With DD-RSH-CAM, we obtain for interstitial H in InGaN2 (I-42d) an ε(1+/0) − Ev of 1.59 eV and a donor ionization energy (1+/0) of 0.01 eV.
Calculations on Pd1 Rh9 Ti2 (P4/mmm, no. 123) with r2SCAN meta-GGA yield a Ti 3d partial density of states at the Fermi level per eV per Ti atom of 0.39, a Rh 4d partial density of states at the Fermi level per eV per Rh atom of 0.85 and a Pd 4d partial density of states at the Fermi level per eV per Pd atom of 0.94.
With r2SCAN meta-GGA, we obtain for the (110) surface of Sc2Ti2O7 (C2/m) (ending in O over O and Sc) an E − E_VBM of occupied surface states of 0.71 eV and an isotropic part of the surface stress tensor (positive for tension) of 1.9 N/m.
With r2SCAN meta-GGA, we obtain for K1 Nb1 O6 U1 (Pnma, no. 62) an energy above hull (E_hull) of 0.0 meV/atom, an energy of cohesion of 6.35 eV/atom, a ρ_calc of 5.90 g/cm³ and a formation energy E_f calculated with spin–orbit coupling (SOC) of -3.056 eV/atom.
With r2SCAN meta-GGA, we obtain for In3 Ir2 La3 (P-62m, no. 189) a wavelength of the dip in reflectivity of 440 nm and a reflectance R(λ_dip) of 45 %.
Calculations on Cu3PS4 (Pmn21) (-1% biaxial strain in the (010) plane) with DFT (PBEsol) yield a computed minimum vertical band gap of 1.108 eV.
Calculations on a-Si0.55Al0.45OxNy (N/(N+O) = 0.38) with r²SCAN+rVV10 (remark: a learned potential made the glass) yield a volumetric mass density of 2.928 g/cm³, a modulus of elasticity of 158.475 GPa, an average number of nearest neighbors per cation of 4.179, an average nearest-neighbor bond length of 1.760 Å and a formation energy per atom of -2.266 eV/atom.
Calculations on C32H24Cl2Cu2N4O6 (P-1, no. 2) with r²SCAN+rVV10 yield a carbon 2p occupation number per atom of 2.7, a centroid of the occupied C 2p PDOS (E_VBM = 0) of -5.22 eV, an oxygen 2p occupation number per atom of 4.8, a centroid of the occupied O 2p PDOS (E_VBM = 0) of -3.96 eV, a chlorine 3p occupation number per atom of 5.7 and a centroid of the occupied Cl 3p PDOS (E_VBM = 0) of -1.29 eV.
With HSE06 hybrid DFT, we obtain for Bi6 Ca1 O20 P4 (P-1, no. 2) a clamped-ion dielectric permittivity ε(∞) of 4.02, a n of 2.00, a Δn of 0.062, a sub-bandgap reflectance of 0.112 and an electronic dipole polarizability of 50.2 Å³ per formula unit.
Calculations on p-type carriers in Bi1 Ca2 Mg1 N1 (P4/mmm, no. 123) with HSE06 with spin–orbit coupling yield a S (300 K, doping 1e+18 cm⁻³) of 24 uV/K, a S (300 K, doping 1e+19 cm⁻³) of 34 uV/K, a S (300 K, doping 1e+20 cm⁻³) of 38 uV/K and a S (300 K, doping 1e+21 cm⁻³) of 18 uV/K.
Calculations on RbLiPbCl6 (P312) with r²SCAN+rVV10 shifted to the HSE06 gap yield a photon energy at which the direct absorption coefficient reaches 1 μm⁻¹ of 3.00 eV, a computed absorption threshold measured from the band-gap energy of 0.09 eV, a photon energy at which the direct absorption coefficient reaches 10 μm⁻¹ of 3.17 eV, a direct optical absorption coefficient α at λ = 589 nm of 0.00 per μm and an ideal solar conversion efficiency of a 0.5 micron thick PV cell without phonon-assisted absorption of 4.7 %.
Calculations on Hf3Zr3TaN8 (R-3m) with r2SCAN meta-GGA yield an electric field gradient Vzz at Hf of 4.06 ×10²¹ V/m², a ηQ(Hf) of 0.23, a Hf NQCC (absolute value) of 331 MHz, a maximum hafnium nuclear quadrupole resonance (NQR) frequency of 70.5 MHz, an electric field gradient Vzz at Zr of -1.38 ×10²¹ V/m² and a ηQ(Zr) of 0.92.
With r²SCAN+U, we obtain for the (110) surface of Bi3 Fe1 O6 (Cmc2_1, no. 36) (O-terminated, with Bi, O and Fe beneath, from the bulk band edges) an E_vac − E_VBM of 5.48 eV.
With r2SCAN meta-GGA, we obtain for F1 O2 Ru1 (Pnna, no. 52) (evaluated at temperature T = 300 K) a κ_lat of 9.7 W/mK, an isotopically pure lattice thermal conductivity of 9.9 W/mK, a phonon thermal conductivity κph in grains of size 100 nm of 6.3 W/mK, a lattice thermal diffusivity αL of 4.1 mm²/s, an isochoric heat capacity per unit volume of 2.35 MJ/(m³ K) and a heat-capacity-weighted mean anharmonic linewidth relative to frequency (%) of 1.4.
With DFT (PBEsol), we obtain for Ta6FeIr (Pm-3) a maximum zone-centre phonon frequency ω_max of the modelled cell of 276.4 cm^-1, a Hill-averaged Poisson ratio of 0.293, a speed of sound (longitudinal, polycrystalline) of 4.890 km/s, an aggregate shear-wave velocity VS of 2.646 km/s and a ΘD (elastic) of 346.7 K.
With HSE06 with spin–orbit coupling, we obtain for electrons in CsAlSiO4 (Pna21) a largest ratio of power factor to scattering time at 300 K of 2.7 ×10¹⁰ W/(m K² s), a largest ratio of power factor to scattering time at 600 K of 7.5 ×10¹⁰ W/(m K² s) and a largest ratio of power factor to scattering time at 900 K of 14 ×10¹⁰ W/(m K² s).
Calculations on Ca4Fe9O17 (C2) with r²SCAN+rVV10 yield a net magnetic moment μ of 0.47 μ_B/atom.
With DFT (PBEsol), we obtain for Cu4MnSe4 (I-42m) (at 8 GPa) a min. optical phonon freq. at Γ (imag. as negative) of 51.59 cm^-1.
Calculations on Na3 Pa1 Sc2 Se6 (C2/m, no. 12) with r2SCAN meta-GGA yield a ΔHf of -1.72 eV/atom.
Calculations on Mo1 V1 W4 (C2/m, no. 12) with r2SCAN meta-GGA yield a small-sphere absorption in water over the 400–700 nm range of 11 μm²/μm³ and a small-sphere absorption in water over the 700–1350 nm range of 4.2 μm²/μm³.
With r2SCAN meta-GGA, we obtain for Cd1 Li2 Se4 Si1 (I-4, no. 82) a CBM effective mass of 0.29 m_e.
With r2SCAN meta-GGA, we obtain for La3 O10 Os2 (C2/m, no. 12) a 44 component of the elastic stiffness tensor in Voigt notation of 62.3 GPa, a 55 component of the elastic stiffness tensor in Voigt notation of 77.8 GPa, a 66 component of the elastic stiffness tensor in Voigt notation of 58.3 GPa, a 15 component of the elastic stiffness tensor in Voigt notation of -16.0 GPa, a 25 component of the elastic stiffness tensor in Voigt notation of -1.3 GPa and a 35 component of the elastic stiffness tensor in Voigt notation of 3.5 GPa.
With r2SCAN meta-GGA, we obtain for B1 Fe2 La2 Si2 (C2/m, no. 12) a shear modulus of elasticity of 47.1 GPa, a modulus of elasticity of 117 GPa, a Poisson's ratio σ of 0.24, a ρ_calc of 5.82 g/cm³, a bulk modulus under hydrostatic loading of 69.8 GPa and a universal elastic anisotropy index of 1.4.
Calculations on a nearest-neighbor Zn_Si–F_i pair in diamond cubic Si with r2SCAN meta-GGA yield a binding energy of the complex (positive = bound) for Zn_Si^0 + F_i^1+ -> (Zn_Si–F_i)^1+ of 1.00 eV, a binding energy of the complex (positive = bound) for Zn_Si^1- + F_i^1+ -> (Zn_Si–F_i)^0 of 1.28 eV and a binding energy of the complex (positive = bound) for Zn_Si^2- + F_i^1+ -> (Zn_Si–F_i)^1- of 1.49 eV.